| Compound | Space group | Method | Result |
|---|---|---|---|
| tetragonal Sr2ScVO6 | I4/m | CHGNet 0.3.0 (machine-learned potential) | cell volume V 252.2 Å³; number of formula units Z 2 |
| LiHg2TlTe2Se2 | C2 | HSE06 | cell volume V (Z = 2) 501.6 Å³ |